Calculated properties

When tetragonal Li2PbGeS4 in I-42m is calculated with PBEsol, the volume is 20.3 Å³ per atom.
We ran r2SCAN on hexagonal NiPd5 in P-62m and found that its electrons per atom (filled shells, Ni 3d) is 8.6, its band centre from the Fermi level (filled shells, Ni 3d) is -2.32 eV, its electrons per atom (filled shells, Pd 4d) is 9.3 and its band centre from the Fermi level (filled shells, Pd 4d) is -2.59 eV.
We ran r2SCAN shifted to the HSE06 gap on NaLiTeF6 in P42nm and found that its refractive index at long wavelengths is 1.62, its electronic permittivity is 2.62, its refractive index at 589 nm is 1.65, its birefringence at long wavelengths is 0.027, its birefringence at 589 nm is 0.022 and its Abbe number is 28.
When MnRh5Cu2 in I4/mmm (+0.8% biaxial strain in the (100) plane) is calculated with PET-OMat-S (machine-learned potential), the volume is 13.5 Å³ per atom.
When jadeite (NaAlSi2O6) is calculated with diffusion Monte Carlo on cohesion (with LDA's fixed nodes), the cohesive energy by diffusion Monte Carlo is 6.17 eV per atom.
When free carriers (electrons) in rhombohedral magnesium hafnate (MgHfO3) in R-3 is calculated with HSE06 with spin–orbit coupling, the Seebeck coefficient at 300 K (doping 1e+18 per cm³) is -776 μV/K, the Seebeck coefficient at 300 K (doping 1e+19 per cm³) is -577 μV/K, the Seebeck coefficient at 300 K (doping 1e+20 per cm³) is -379 μV/K and the Seebeck coefficient at 300 K (doping 1e+21 per cm³) is -182 μV/K.
When holes in the valence band of trigonal Mg2Ga2Se2S3 in P-3m1 is calculated with HSE06 with spin–orbit coupling, the Seebeck coefficient at 600 K (doping 1e+18 per cm³) is 703 μV/K, the Seebeck coefficient at 600 K (doping 1e+19 per cm³) is 505 μV/K, the Seebeck coefficient at 600 K (doping 1e+20 per cm³) is 308 μV/K and the Seebeck coefficient at 600 K (doping 1e+21 per cm³) is 115 μV/K.
When hexagonal LaRu in P6_3/mmc is calculated with PBEsol (remark: doubtful), the density of states within about 0.2 eV of the Fermi level is 0.547 states/eV per atom.
We ran r2SCAN on trigonal Ag4GaAl7 in P-3m1 and found that its permittivity at 633 nm (ε1) is -30 and its permittivity at 633 nm (ε2) is 25.
We ran r2SCAN on a tetragonal Ni3Al2Ge(111) slab in P4/mmm (spin polarization neglected) and found that its work function is 4.80 eV.
When Mg2HfSnN4 in P2/m is calculated with r2SCAN, the electrons per atom (filled shells, N 2p) is 4.5 and the band centre from the valence band top (filled shells, N 2p) is -2.39 eV.
When Ba3Mo2O8 in C2 is calculated with r2SCAN+U, the mean phonon frequency (Ba) is 93 cm-1, the mean phonon frequency (Mo) is 247 cm-1 and the mean phonon frequency (O) is 368 cm-1.
When Cu2ZnO4 in I41/amd is calculated with r2SCAN shifted to the HSE06 gap, the refractive index at long wavelengths is 2.46, the electronic permittivity is 6.03, the refractive index at 589 nm is 2.74, the birefringence at long wavelengths is 0.722, the birefringence at 589 nm is 0.807 and the onset of direct absorption at 1 per μm is 2.47 eV.
When orthorhombic LuCu2Si in Cmcm is calculated with PET-OMat-S (machine-learned potential), the volume is 15.6 Å³ per atom.
When C2H4CuN8O2 in P-1 is calculated with r2SCAN+rVV10, the other spins edge below the valence band top is 0.40 eV and the other spins edge above the conduction band bottom is 2.38 eV.
We ran r2SCAN on orthorhombic Ag(AsF6)F in Imma and found that its mean spins with what they induce (Ag) is 1 μB.